Simulation summary

Ga6Cr4Se15 (Cm) was studied in DFT-r2SCAN, where its elastic stiffness constant C44 equals 19.8 GPa, its elastic stiffness constant C55 equals 22.4 GPa, its elastic stiffness constant C66 equals 24.7 GPa, its elastic stiffness constant C15 equals -1.2 GPa, its elastic stiffness constant C25 equals 6.7 GPa and its elastic stiffness constant C35 equals 1.3 GPa.